Calculated properties

Y on Hf's site in amorphous HfSiO4 (mean over sites, Fermi level at the valence band's top, against hcp Y and hcp Hf) was studied in DFT (r2SCAN) (remark: the same calculation in HSE06 failed its lab check; a learned potential made the glass), where its formation energy (charge 0) equals 2.17 eV and its formation energy (charge -1) equals 2.71 eV.

Ba2SrCl6 (P-62m) was studied in PET-OMat-S (machine-learned potential), where its lowest optical phonon at the zone centre (negative if imaginary) equals 47.69 cm⁻¹.

Within r2SCAN+U+rVV10, AuVCl6 (P-1) is found to have a density of 3.52 g/cm³ and an energy above competing phases of 56 meV/atom.

Within DFT (r2SCAN), La3Rh2Ga3 (P-62m) is found to have a volume of 24.8 Å³/atom.